First-principles data

Within HSEsol, the potassium lithium yttrium phosphide K2LiYP2 [Ibam, #72] is found to have a magnetic moment of 0.0 μB/atom.